Q: What does DFT-r2SCAN give for the Mössbauer hyperfine parameters of 119Sn in SnNiAc2O6 [P21/c]?
A: The tin isomer shift referenced to SnO2 or CaSnO3 is 0.19 mm/s, the nuclear quadrupole splitting of Sn is -0.08 mm/s and the main component V_zz of the EFG tensor at Sn is 0.87 ×10²¹ V/m².

Q: What does r²SCAN+rVV10 give for the Mössbauer hyperfine parameters of 119Sn in SnHfNiS3 [Cmcm]?
A: The tin isomer shift referenced to SnO2 or CaSnO3 is 3.52 mm/s, the nuclear quadrupole splitting of Sn is -2.19 mm/s, the main component V_zz of the EFG tensor at Sn is 24.0 ×10²¹ V/m² and the Sn quadrupolar asymmetry parameter η_Q is 0.80.

Q: What does DFT-r2SCAN give for the Mössbauer hyperfine parameters of 119Sn in Sn3Au6Ca2 [P-62m]?
A: The tin isomer shift referenced to SnO2 or CaSnO3 is 1.78 mm/s and the nuclear quadrupole splitting of Sn is 0.08 mm/s.

Task: estimate the DFT-r2SCAN result for the Mössbauer hyperfine parameters of 119Sn in Sn2Zr3Hf3 [Pmmm].
Answer: tin isomer shift referenced to SnO2 or CaSnO3 1.41 mm/s, nuclear quadrupole splitting of Sn 0.11 mm/s, main component V_zz of the EFG tensor at Sn -1.17 ×10²¹ V/m² and Sn quadrupolar asymmetry parameter η_Q 0.93

Task: estimate the DFT-r2SCAN result for the Mössbauer hyperfine parameters of 119Sn in SnBiF5 [C2/c].
Answer: tin isomer shift referenced to SnO2 or CaSnO3 3.53 mm/s, nuclear quadrupole splitting of Sn 1.40 mm/s, main component V_zz of the EFG tensor at Sn -16.2 ×10²¹ V/m² and Sn quadrupolar asymmetry parameter η_Q 0.51

Q: What does DFT-r2SCAN give for the Mössbauer hyperfine parameters of 119Sn in Sn3IrCo2Sc3 [P-62m]?
A: The tin isomer shift referenced to SnO2 or CaSnO3 is 1.59 mm/s, the nuclear quadrupole splitting of Sn is -1.00 mm/s and the main component V_zz of the EFG tensor at Sn is 11.7 ×10²¹ V/m².

Task: estimate the DFT-r2SCAN result for the Mössbauer hyperfine parameters of 119Sn in Sn2InPt9 [P4/mmm].
Answer: tin isomer shift referenced to SnO2 or CaSnO3 1.43 mm/s, nuclear quadrupole splitting of Sn 0.01 mm/s, main component V_zz of the EFG tensor at Sn -0.139 ×10²¹ V/m² and Sn quadrupolar asymmetry parameter η_Q 0.00

Q: What does DFT-r2SCAN give for the Mössbauer hyperfine parameters of 119Sn in SnZnCuO4 [Imma]?
A: The tin isomer shift referenced to SnO2 or CaSnO3 is 0.23 mm/s, the nuclear quadrupole splitting of Sn is 0.37 mm/s, the main component V_zz of the EFG tensor at Sn is -4.27 ×10²¹ V/m² and the Sn quadrupolar asymmetry parameter η_Q is 0.52.

Task: estimate the r²SCAN+rVV10 result for the Mössbauer hyperfine parameters of 119Sn in SnAl2Br8 [C2/m].
Answer: tin isomer shift referenced to SnO2 or CaSnO3 4.27 mm/s, nuclear quadrupole splitting of Sn 0.26 mm/s, main component V_zz of the EFG tensor at Sn -3.03 ×10²¹ V/m² and Sn quadrupolar asymmetry parameter η_Q 0.41

Q: What does DFT-r2SCAN give for the Mössbauer hyperfine parameters of 119Sn in SnCu3S4 [I-42m]?
A: The tin isomer shift referenced to SnO2 or CaSnO3 is 1.67 mm/s, the nuclear quadrupole splitting of Sn is 0.02 mm/s, the main component V_zz of the EFG tensor at Sn is -0.20 ×10²¹ V/m² and the Sn quadrupolar asymmetry parameter η_Q is 0.00.

Q: What does DFT-r2SCAN give for the Mössbauer hyperfine parameters of 119Sn in SnGaPd2Ba [P4/nmm]?
A: The tin isomer shift referenced to SnO2 or CaSnO3 is 1.93 mm/s, the nuclear quadrupole splitting of Sn is -0.19 mm/s, the main component V_zz of the EFG tensor at Sn is 2.27 ×10²¹ V/m² and the Sn quadrupolar asymmetry parameter η_Q is 0.00.

Q: What does DFT-r2SCAN give for the Mössbauer hyperfine parameters of 119Sn in SnMnSc2C [P4/mmm]?
A: The tin isomer shift referenced to SnO2 or CaSnO3 is 1.76 mm/s, the nuclear quadrupole splitting of Sn is 0.67 mm/s, the main component V_zz of the EFG tensor at Sn is -7.99 ×10²¹ V/m² and the Sn quadrupolar asymmetry parameter η_Q is 0.22.

Q: What does DFT-r2SCAN give for the Mössbauer hyperfine parameters of 119Sn in SnTa [P213]?
A: The tin isomer shift referenced to SnO2 or CaSnO3 is 1.66 mm/s, the nuclear quadrupole splitting of Sn is 0.98 mm/s, the main component V_zz of the EFG tensor at Sn is -11.9 ×10²¹ V/m² and the Sn quadrupolar asymmetry parameter η_Q is 0.00.

Task: estimate the r²SCAN+rVV10 result for the Mössbauer hyperfine parameters of 119Sn in SnPuTl2Se4 [P2/m].
Answer: tin isomer shift referenced to SnO2 or CaSnO3 3.41 mm/s, nuclear quadrupole splitting of Sn -0.15 mm/s, main component V_zz of the EFG tensor at Sn 1.74 ×10²¹ V/m² and Sn quadrupolar asymmetry parameter η_Q 0.28

Q: What does DFT-r2SCAN give for the Mössbauer hyperfine parameters of 119Sn in SnSb3P4O16 [Pm]?
A: The tin isomer shift referenced to SnO2 or CaSnO3 is 1.67 mm/s, the nuclear quadrupole splitting of Sn is 0.92 mm/s, the main component V_zz of the EFG tensor at Sn is -10.8 ×10²¹ V/m² and the Sn quadrupolar asymmetry parameter η_Q is 0.36.

Q: What does DFT-r2SCAN give for the Mössbauer hyperfine parameters of 119Sn in shandite-type SnInCo3S2?
A: The tin isomer shift referenced to SnO2 or CaSnO3 is 2.08 mm/s, the nuclear quadrupole splitting of Sn is -3.52 mm/s, the main component V_zz of the EFG tensor at Sn is 42.5 ×10²¹ V/m² and the Sn quadrupolar asymmetry parameter η_Q is 0.00.

Task: estimate the DFT-r2SCAN result for the 119Sn Mössbauer spectrum of Sc3SnO [P4/mbm].
Answer: tin isomer shift referenced to SnO2 or CaSnO3 1.60 mm/s, nuclear quadrupole splitting of Sn -0.83 mm/s, main component V_zz of the EFG tensor at Sn 9.35 ×10²¹ V/m² and Sn quadrupolar asymmetry parameter η_Q 0.68

Q: What does DFT-r2SCAN give for the Mössbauer hyperfine parameters of 119Sn in SnPd2SrAs [P4/nmm]?
A: The tin isomer shift referenced to SnO2 or CaSnO3 is 1.86 mm/s, the nuclear quadrupole splitting of Sn is -0.12 mm/s, the main component V_zz of the EFG tensor at Sn is 1.48 ×10²¹ V/m² and the Sn quadrupolar asymmetry parameter η_Q is 0.00.

Q: What does DFT-r2SCAN give for the Mössbauer hyperfine parameters of 119Sn in SnRhDy [P-62m]?
A: The tin isomer shift referenced to SnO2 or CaSnO3 is 1.70 mm/s, the nuclear quadrupole splitting of Sn is 0.70 mm/s, the main component V_zz of the EFG tensor at Sn is -8.09 ×10²¹ V/m² and the Sn quadrupolar asymmetry parameter η_Q is 0.52.

Task: estimate the DFT-r2SCAN result for the 119Sn Mössbauer spectrum of ScCoRhSn [F-43m].
Answer: tin isomer shift referenced to SnO2 or CaSnO3 1.28 mm/s, nuclear quadrupole splitting of Sn 0.00 mm/s, main component V_zz of the EFG tensor at Sn 0.016 ×10²¹ V/m² and Sn quadrupolar asymmetry parameter η_Q 0.00

Task: estimate the r²SCAN+rVV10 result for the Mössbauer hyperfine parameters of 119Sn in Sn2HgBaBr8 [P-1].
Answer: tin isomer shift referenced to SnO2 or CaSnO3 3.93 mm/s, nuclear quadrupole splitting of Sn 0.53 mm/s, main component V_zz of the EFG tensor at Sn -6.32 ×10²¹ V/m² and Sn quadrupolar asymmetry parameter η_Q 0.13

Task: estimate the DFT-r2SCAN result for the Mössbauer hyperfine parameters of 119Sn in SnIn3Rh2Ca2 [Cm].
Answer: tin isomer shift referenced to SnO2 or CaSnO3 1.78 mm/s, nuclear quadrupole splitting of Sn -1.10 mm/s, main component V_zz of the EFG tensor at Sn 13.2 ×10²¹ V/m² and Sn quadrupolar asymmetry parameter η_Q 0.23

Task: estimate the DFT-r2SCAN result for the Mössbauer hyperfine parameters of 119Sn in SnMg2YN [P4/mmm].
Answer: tin isomer shift referenced to SnO2 or CaSnO3 1.76 mm/s, nuclear quadrupole splitting of Sn -0.71 mm/s, main component V_zz of the EFG tensor at Sn 8.54 ×10²¹ V/m² and Sn quadrupolar asymmetry parameter η_Q 0.00

Task: estimate the DFT-r2SCAN result for the Mössbauer hyperfine parameters of 119Sn in SnRh5As [P4/mmm].
Answer: tin isomer shift referenced to SnO2 or CaSnO3 1.26 mm/s, nuclear quadrupole splitting of Sn 0.27 mm/s, main component V_zz of the EFG tensor at Sn -3.28 ×10²¹ V/m² and Sn quadrupolar asymmetry parameter η_Q 0.00

Task: estimate the DFT-r2SCAN result for the Mössbauer hyperfine parameters of 119Sn in SnCo3N [Fd-3m].
Answer: tin isomer shift referenced to SnO2 or CaSnO3 1.89 mm/s, nuclear quadrupole splitting of Sn -3.16 mm/s, main component V_zz of the EFG tensor at Sn 38.1 ×10²¹ V/m² and Sn quadrupolar asymmetry parameter η_Q 0.04

Task: estimate the DFT-r2SCAN result for the 119Sn Mössbauer spectrum of BaIn3Sn [Cmcm].
Answer: tin isomer shift referenced to SnO2 or CaSnO3 2.04 mm/s, nuclear quadrupole splitting of Sn -0.20 mm/s, main component V_zz of the EFG tensor at Sn 2.27 ×10²¹ V/m² and Sn quadrupolar asymmetry parameter η_Q 0.59

Q: What does DFT-r2SCAN give for the Mössbauer hyperfine parameters of 119Sn in SnInO2 [R-3m]?
A: The tin isomer shift referenced to SnO2 or CaSnO3 is 2.80 mm/s, the nuclear quadrupole splitting of Sn is -0.84 mm/s, the main component V_zz of the EFG tensor at Sn is 10.1 ×10²¹ V/m² and the Sn quadrupolar asymmetry parameter η_Q is 0.00.

Task: estimate the DFT-r2SCAN result for the Mössbauer hyperfine parameters of 119Sn in SnPd3Sc2 [P-3m1].
Answer: tin isomer shift referenced to SnO2 or CaSnO3 1.45 mm/s, nuclear quadrupole splitting of Sn -0.05 mm/s, main component V_zz of the EFG tensor at Sn 0.55 ×10²¹ V/m² and Sn quadrupolar asymmetry parameter η_Q 0.00

Task: estimate the r²SCAN+rVV10 result for the Mössbauer hyperfine parameters of 119Sn in Sn2NpTl3Te6 [C2/m].
Answer: tin isomer shift referenced to SnO2 or CaSnO3 3.24 mm/s, nuclear quadrupole splitting of Sn 0.13 mm/s, main component V_zz of the EFG tensor at Sn -1.49 ×10²¹ V/m² and Sn quadrupolar asymmetry parameter η_Q 0.39

Q: What does DFT-r2SCAN give for the 119Sn Mössbauer spectrum of Ca2Pt2Al3Sn [Cm]?
A: The tin isomer shift referenced to SnO2 or CaSnO3 is 1.78 mm/s, the nuclear quadrupole splitting of Sn is -0.74 mm/s, the main component V_zz of the EFG tensor at Sn is 8.96 ×10²¹ V/m² and the Sn quadrupolar asymmetry parameter η_Q is 0.14.